Computed values

thallous borohydride (P42/nmc) was studied in r2SCAN, where its mean atomic volume equals 13.0 Å³/atom. Within r2SCAN, Y4B5F4 (Amm2) is found to have a mean atomic volume of 13.5 Å³/atom.